formula, space group, method, result
Fe3CaSi2, P63/mmc, r2SCAN, elastic constant (C11) 224 GPa; elastic constant (C12) 93.2 GPa; elastic constant (C13) 29.3 GPa; elastic constant (C33) 151 GPa; elastic constant (C44) 52.2 GPa
CaLaSe2, P4/mmm, r²SCAN+rVV10, elastic constant (C11) 113 GPa; elastic constant (C12) 65.6 GPa; elastic constant (C13) 18.7 GPa; elastic constant (C33) 155 GPa; elastic constant (C44) 24.3 GPa; elastic constant (C66) 71.5 GPa